| crystal | space group | system | functional | z_max − z_min of the slab's atomic positions [Å] | smallest interatomic separation [Å] |
|---|---|---|---|---|---|
| (100)-oriented Cs5HBr4 surface | No. 139 | 10.1 Å film | HSE06 | 7.908 | 3.170 |